DFT results

At the DFT (PBEsol) level, InSbTe2 [Fd-3m, No. 227] shows a unit cell volume of 1970 Å³ and a number of atoms in the cell of 64.
At the PBEsol+SOC level, Y2Ge2O7 [C2/m, No. 12] shows a unit cell volume of 308.1 Å³ and a number of formula units Z of 2.
At the r2SCAN meta-GGA level, Ba6Sm2CoAl3O15 [Cc, No. 9] shows a unit cell volume of 1621 Å³ and a number of atoms in the cell of 108.
According to r2SCAN meta-GGA, La2Pd3Ge3 [Pmmn, No. 59] has a unit cell volume (16 atoms) of 332.6 Å³.
According to r²SCAN+D3(BJ), ScAlSb2S6 [R3m, No. 160] has a unit cell volume (hexagonal axes) of 659.1 Å³, a number of formula units Z of 3 and a volume per atom of 21.97 Å³.
According to DFT (PBEsol), TaMn3Cr2 [Cmmm, No. 65] has a unit cell volume of 142.4 Å³ and a number of atoms in the cell of 12.
According to r2SCAN meta-GGA, ordered PbHf0.5Zr0.5O3 [R3, No. 146] has a unit cell volume (hexagonal axes, 30 atoms) of 523.4 Å³ and a volume per atom of 17.45 Å³.
According to r2SCAN meta-GGA, La2TiZnBiAsO2 [I212121, No. 24] has a unit cell volume (Z = 4) of 668.0 Å³.
According to DFT (PBEsol), CaSnBi2O8 [Cmmm, No. 65] has a unit cell volume (Z = 2) of 328.3 Å³.
According to DFT (PBEsol), Cs2AuInBr6 [P4/mmm, No. 123] has a unit cell volume (Z = 1) of 327.3 Å³ and a volume per atom of 32.73 Å³.
At the DFT (PBEsol) level, Tl2PbICl3 [Cm, No. 8] shows a unit cell volume (Z = 2) of 523.4 Å³.
At the r2SCAN meta-GGA level, NbNi2 [P6/mmm] shows a unit cell volume (3 atoms) of 38.51 Å³.